Simulation summary

crystal	symmetry	system	method	remark	result
magnesium gallium oxide	No. 91	point defect V_Ga, 4b lattice site, (x, y, z) = (0.5, 0.24, 0), growth limit where this defect forms most easily	r²SCAN with HSE06 band edges	-	formation energy at the VBM for charge state +3 4.64 eV; formation energy at the VBM for charge state -2 9.57 eV; formation energy at the VBM for charge state -3 12.81 eV
MgAl2O4	Cmcm	interstitial O, in the growth that favours it most	r²SCAN with HSE06 band edges	further charges may be stable	formation energy at the VBM for charge state 0 3.92 eV; formation energy at the VBM for charge state -1 8.19 eV; formation energy at the VBM for charge state -2 13.78 eV
Ca₂Al₂Hf₂O₉	No. 60	point defect Hf_Ca, in the growth regime where the defect forms most readily	r²SCAN with HSE06 band edges	-	formation energy at the VBM for charge state +2 -7.76 eV; formation energy at the VBM for charge state +1 -2.42 eV; formation energy at the VBM for charge state 0 3.20 eV; formation energy at the VBM for charge state -1 8.93 eV; formation energy at the VBM for charge state -2 15.51 eV
bismuth disulfide	No. 12	point defect V_S, 4i site, fractional coordinates 0.42, 0, 0.47, growth regime where this defect forms most readily	r²SCAN+rVV10 with HSE06 band edges	-	formation energy at the VBM for charge state 0 0.69 eV; formation energy at the VBM for charge state -1 2.08 eV; formation energy at the VBM for charge state -2 3.10 eV
cubic dicalcium germanide	-	point defect Na_Ca, in the growth regime where the defect forms most readily	r²SCAN with HSE06 band edges	further charges may be stable	formation energy at the VBM for charge state 0 0.89 eV; formation energy at the VBM for charge state -1 1.26 eV
Mg4P6N12S	I-43m	N vacancy, in the growth that favours it most	r²SCAN with HSE06 band edges	-	formation energy at the VBM for charge state +3 -1.38 eV; formation energy at the VBM for charge state +2 -0.63 eV; formation energy at the VBM for charge state +1 -0.24 eV; formation energy at the VBM for charge state 0 2.90 eV; formation energy at the VBM for charge state -1 6.25 eV; formation energy at the VBM for charge state -2 12.49 eV
Cs₃Y(PO₄)₂	No. 4	point defect Zr_Y, 2a site, fractional coordinates 0.16, 0.15, 0.66, growth limit where the defect forms most readily	r²SCAN with HSE06 band edges	-	formation energy at the VBM for charge state +1 -3.73 eV; formation energy at the VBM for charge state 0 1.48 eV; formation energy at the VBM for charge state -1 7.66 eV
ScAl₃N₄	No. 8	point defect Alᵢ, in the growth regime where the defect forms most readily	r²SCAN with HSE06 band edges	-	formation energy at the VBM for charge state 0 6.44 eV
Bi2MgO4	C2/m	Mg vacancy, in the growth that favours it most	r²SCAN with HSE06 band edges	-	formation energy at the VBM for charge state +4 1.70 eV; formation energy at the VBM for charge state +3 1.37 eV; formation energy at the VBM for charge state +1 2.24 eV; formation energy at the VBM for charge state -2 4.35 eV
W₃Te₂Se₄	No. 187	point defect Nb_W, 2h site at (1/3, 2/3, 0.33), under growth conditions most favorable to the defect	r²SCAN+rVV10 with HSE06 band edges	-	formation energy at the VBM for charge state 0 0.00 eV; formation energy at the VBM for charge state -1 0.08 eV
GST-124	No. 160	point defect As_Ge, in the growth regime where the defect forms most readily	r²SCAN+rVV10 with HSE06 band edges	further charges may be stable	formation energy at the VBM for charge state +1 0.41 eV; formation energy at the VBM for charge state -1 1.02 eV
chalcopyrite CGSe	-	point defect Mg_Ga, in the growth regime where the defect forms most readily	r²SCAN with HSE06 band edges	-	formation energy at the VBM for charge state 0 0.77 eV; formation energy at the VBM for charge state -1 0.81 eV
Ca₂TiO₄	No. 62	point defect La_Ca, Wyckoff 4c, x = 0.22, y = 0.25, z = 0.49, in the chemical potential limit that most favors the defect	r²SCAN with HSE06 band edges	further charges may be stable	formation energy at the VBM for charge state +1 -3.82 eV; formation energy at the VBM for charge state -1 7.06 eV
LaGaOS₂	No. 57	point defect V_La, in the growth regime where the defect forms most readily	r²SCAN with HSE06 band edges	further charges may be stable	formation energy at the VBM for charge state +3 0.10 eV; formation energy at the VBM for charge state +1 1.15 eV; formation energy at the VBM for charge state -1 2.68 eV; formation energy at the VBM for charge state -3 4.88 eV
h-boron nitride	No. 194	point defect Cd_B, in the growth regime where the defect forms most readily	r²SCAN+rVV10 with HSE06 band edges	further charges may be stable	formation energy at the VBM for charge state 0 6.59 eV; formation energy at the VBM for charge state -1 9.62 eV
Ga₃O₃(PO₄)	No. 160	point defect Mg_Ga, in the growth regime where the defect forms most readily	r²SCAN with HSE06 band edges	further charges may be stable	formation energy at the VBM for charge state 0 1.83 eV; formation energy at the VBM for charge state -1 3.70 eV
BaSr2O3	P-3m1	La on Sr's site, in the growth that favours it most	r²SCAN with HSE06 band edges	further charges may be stable	formation energy at the VBM for charge state +1 -3.86 eV; formation energy at the VBM for charge state 0 0.28 eV
Cd₄BeS₅	No. 82	point defect N_S, 8g (0.08, 0.82, 0.79), in the defect's most favourable growth limit	r²SCAN with HSE06 band edges	further charges may be stable	formation energy at the VBM for charge state +2 2.44 eV; formation energy at the VBM for charge state +1 2.87 eV; formation energy at the VBM for charge state 0 3.56 eV; formation energy at the VBM for charge state -1 4.23 eV
In₂GeSe	No. 122	point defect Fe_In, in the growth regime where the defect forms most readily	r²SCAN+rVV10 with HSE06 band edges	further charges may be stable	formation energy at the VBM for charge state 0 1.68 eV; formation energy at the VBM for charge state -1 2.38 eV
YZn₃N₃	No. 194	point defect Li_Zn, 4f site (1/3, 2/3, 0.63), chemical potentials fixed by the decomposition products	r²SCAN with HSE06 band edges	-	formation energy at the VBM for charge state 0 1.21 eV; formation energy at the VBM for charge state -1 1.24 eV
InGa7N8	Cm	interstitial H, in the growth that favours it most	r²SCAN with HSE06 band edges	-	formation energy at the VBM for charge state +1 0.18 eV; formation energy at the VBM for charge state -1 5.22 eV
BaMg2P2	P-3m1	interstitial Ba, in the growth that favours it most	r²SCAN+rVV10 with HSE06 band edges	further charges may be stable	formation energy at the VBM for charge state +2 0.27 eV; formation energy at the VBM for charge state +1 1.95 eV; formation energy at the VBM for charge state 0 3.70 eV
chalcopyrite silver gallium disulfide	-	point defect V_S, in the growth regime where the defect forms most readily	r²SCAN with HSE06 band edges	-	formation energy at the VBM for charge state +2 0.23 eV; formation energy at the VBM for charge state 0 1.58 eV; formation energy at the VBM for charge state -1 3.31 eV; formation energy at the VBM for charge state -2 5.50 eV
AgCu₃O₂	No. 166	point defect Ag_Cu, in the growth regime where the defect forms most readily	r²SCAN with HSE06 band edges	-	formation energy at the VBM for charge state 0 0.61 eV; formation energy at the VBM for charge state -1 2.89 eV; formation energy at the VBM for charge state -2 5.44 eV